tetragonal Mn₈N (space group No. 139) by r2SCAN -> magnetic moment 0.03 μ_B/atom
amorphous Zn64In22Zr14 oxide by r2SCAN+rVV10 (remark: a learned potential made the glass) -> κ_min (Cahill-Pohl, 300 K) 0.95 W m-1 K-1, Cahill minimum lattice thermal conductivity κ_min at high temperature 1.1 W m-1 K-1, longitudinal sound speed c_L 5.22 km s⁻¹, S-wave velocity 2.56 km s⁻¹